First-principles data

r²SCAN predicts that ordered Cd0.75Hg0.25SnSe (P3m1) (remark: doubtful: this method may have relaxed the cell to another structure than the given one) has a unit-cell volume (12 atoms) of 342.6 Å³ and a volume per atom of 28.55 Å³.
PET-OMat-S (machine-learned potential) predicts that Ca2RuRhGe2 (P-4m2) has a volume of the unit cell (6 atoms) of 125.0 Å³.
PET-OMat-S (machine-learned potential) gives In7Mo (Im-3m) (remark: not the ground state) a unit cell volume (16 atoms) of 386.8 Å³.
GGA-PBEsol gives CoAg (Cmmm) a unit-cell volume (Z = 2) of 55.45 Å³.
r²SCAN predicts that Ti6TaSn (Amm2) has a volume of the conventional unit cell (16 atoms) of 284.2 Å³.
MACE-MPA-0 (machine-learned potential) gives In2CoNiBi2 (R3m) a volume of the conventional unit cell (hexagonal axes) of 395.1 Å³ and a number of formula units Z of 3.
r²SCAN predicts that MnSn2 (P4/mmm) (remark: not the ground state) has a conventional cell volume of 71.93 Å³ and a number of formula units Z of 1.
PET-OMAD-S (machine-learned potential) predicts that Cd4SnTe5 (Immm) has a unit cell volume (Z = 2) of 552.1 Å³.
optB86b-vdW gives ordered BaSn0.5Ge0.5O3 (P4/mmm) a volume of the unit cell (10 atoms) of 133.1 Å³.
GGA-PBEsol predicts that SnSi3O8 (P2) has a unit cell volume (12 atoms) of 104.4 Å³.
GGA-PBEsol predicts that Fr2KYI6 (Fm-3m) has a unit-cell volume of 1958 Å³ and a number of atoms in the cell of 40.
GGA-PBEsol predicts that dihafnium sulfide (P63/mmc) has a cell volume V of 113.1 Å³ and a number of atoms in the cell of 6.
rev-vdW-DF2 predicts that Sc2Ge2Se5 (P-3m1) has a cell volume V of 211.3 Å³ and a number of formula units Z of 1.
HSE gives YCoGa5 (P4/mmm) a unit cell volume of 118.6 Å³ and a number of atoms in the cell of 7.
GGA-PBE gives CoFe2 (Fmmm) a cell volume V of 137.9 Å³, a number of atoms in the cell of 12 and a volume per atom of 11.49 Å³.
r2SCAN+rVV10 gives InTaSe2 (P63/mmc) a unit cell volume (Z = 2) of 187.4 Å³.
MACE-MPA-0 (machine-learned potential) predicts that fluorite-type AuGa2 has a unit cell volume of 238.9 Å³ and a number of formula units Z of 4.
r²SCAN gives Mg2RhGe (P63/mmc) a unit cell volume of 138.5 Å³ and a number of atoms in the cell of 8.
r²SCAN predicts that SrAg6Ge2 (P4/mmm) has a cell volume V of 177.7 Å³ and a number of formula units Z of 1.
AM05 predicts that CsCl-type thallium(I) iodide has a cell volume (2 atoms) of 73.98 Å³.
r2SCAN+rVV10 gives C9H10ClNO5S (P-1) a unit-cell volume of 547.6 Å³ and a number of atoms in the cell of 54.
r²SCAN gives Ba2Mg6Pb3 (P-62m) a unit cell volume of 334.8 Å³ and a number of atoms in the cell of 11.
r²SCAN predicts that Ba2CuPdO4 (Imma) has a conventional cell volume of 615.4 Å³ and a number of atoms in the cell of 32.
r2SCANh gives KBiSe2 (R-3m) a cell volume V (hexagonal axes, Z = 3) of 364.3 Å³.